Computed values

Task: estimate the PET-MAD-S 1.6 (machine-learned potential) result for O2Sc (Immm, orthorhombic).
Answer: unit cell volume 130.8 Å³, number of formula units Z 4 and volume per atom 10.90 Å³

Q: What does r2SCAN+rVV10 give for Br2Cs2GeI2 (I4/mmm, tetragonal)?
A: The cell volume (14 atoms) is 604.5 Å³ and the volume per atom is 43.18 Å³.

Q: What does PBEsol give for NbW3 (Fm-3m, cubic)?
A: The cell volume V (Z = 4) is 256.6 Å³.

Task: estimate the PBEsol result for C2Si3Sn (P321, trigonal).
Answer: unit cell volume 173.8 Å³ and number of atoms in the cell 12

Q: What does r2SCAN+rVV10 give for HgAl2SnS6 (P-4)?
A: The unit cell volume (20 atoms) is 468.4 Å³.

Task: estimate the r2SCAN+rVV10 result for CuLaRaS3 (Cmcm, orthorhombic).
Answer: volume of the conventional unit cell 615.6 Å³ and number of formula units Z 4

Task: estimate the rVV10 result for F2H4P2Sn (C2/m, monoclinic).
Answer: volume of the unit cell 262.3 Å³ and number of formula units Z 2

Q: What does SevenNet-0 (machine-learned potential) give for kotulskite (PdTe) (P63/mmc, hexagonal)?
A: The conventional cell volume is 88.98 Å³ and the number of formula units Z is 2.

Task: estimate the LDA result for S3Th (P21/m, monoclinic).
Answer: volume of the conventional unit cell (Z = 2) 193.7 Å³

Q: What does r2SCAN+rVV10 give for CdK2Te2 (Ibam, orthorhombic)?
A: The volume of the unit cell (20 atoms) is 748.2 Å³.

Q: What does r2SCAN give for MnCo2Ni (I-4m2)?
A: The unit cell volume is 91.99 Å³ and the number of formula units Z is 2.

Task: estimate the r2SCAN+U result for Cl6LiNpTl (P-31c, trigonal).
Answer: unit cell volume (Z = 2) 554.8 Å³

Q: What does rev-vdW-DF2 give for La2O2Te (I4/mmm, tetragonal)?
A: The unit cell volume is 220.6 Å³ and the number of formula units Z is 2.

Task: estimate the r2SCAN result for In3N7Sc4 (Immm, orthorhombic).
Answer: cell volume V (Z = 2) 333.7 Å³

Task: estimate the PBEsol result for FNb2O7Sb (Cmmm, orthorhombic).
Answer: unit cell volume 264.0 Å³ and number of atoms in the cell 22

Task: estimate the PBEsol result for NbSi3V4 (I4/mcm, tetragonal).
Answer: unit cell volume (Z = 4) 430.5 Å³ and volume per atom 13.45 Å³

Task: estimate the PET-OMAD-S (machine-learned potential) result for Au2Ba2Zn (C2/m, monoclinic).
Answer: volume of the conventional unit cell 583.6 Å³ and number of atoms in the cell 20

Task: estimate the CAM-B3LYP result for MnSe4SnTl2 (I-42m, tetragonal).
Answer: unit cell volume (16 atoms) 480.5 Å³ and volume per atom 30.03 Å³

Task: estimate the r2SCAN result for Al12Li4ScZn12 (I-43m, cubic).
Answer: unit-cell volume (Z = 2) 890.9 Å³

Task: estimate the PBEsol result for As6Ga7P (I-4m2, tetragonal).
Answer: unit cell volume (Z = 2) 623.6 Å³ and volume per atom 22.27 Å³

Q: What does rVV10 give for C6ClI2N3O6 (C2, monoclinic)?
A: The unit cell volume is 659.9 Å³, the number of atoms in the cell is 36 and the volume per atom is 18.33 Å³.

Task: estimate the r2SCAN result for V (Im-3m, cubic).
Answer: conventional cell volume 26.55 Å³ and number of atoms in the cell 2

Q: What does GFN1-xTB (tight binding) give for AlB3P4 (Imm2, orthorhombic) (remark: doubtful: it relaxed to a cell whose proportions differ from the given one's by over 8%)?
A: The unit cell volume is 307.0 Å³ and the number of formula units Z is 2.

Task: estimate the r2SCAN result for K2Au4AsPSe8 (P222).
Answer: unit cell volume (Z = 1) 463.6 Å³ and volume per atom 28.98 Å³